Computed values

formula & system & theory & average nearest-neighbor distance ⟨d$_{NN}$⟩ [Å] & smallest first-neighbour distance of nitrogen [Å] & largest N–ligand distance in the first coordination shell [Å] \\
\hline
layered hexagonal MgMoN$_{2}$ & (0001) plane strained biaxially by +3%, remaining dimensions unchanged & DFT-PBEsol & 2.154 & 2.141 & 2.192 \\